We ran r2SCAN+rVV10 on chalcopyrite As₂MgSi and found that its density is 3.62 g/cm³, its energy above competing phases is -21 meV/atom and its cohesive energy is 3.60 eV/atom.
We ran r2SCAN+rVV10 on monoclinic B₂Se₄Zn [Pc] and found that its density is 5.18 g/cm³, its energy above competing phases is 42 meV/atom and its cohesive energy is 3.92 eV/atom.
We ran r2SCAN meta-GGA on RbBeSb [P-6m2] and found that its density is 4.001 g/cm³, its mean distance to the nearest neighbour is 2.893 Å, its lattice constant a is 4.241 Å, its lattice constant c is 5.762 Å and its mean distance from the Sb site to its 3 nearest neighbours is 2.449 Å.
When monoclinic As₂Se₃Si₃ [P2₁] is calculated with r2SCAN+rVV10, the density is 4.12 g/cm³, the energy above competing phases is 51 meV/atom and the cohesive energy is 3.87 eV/atom.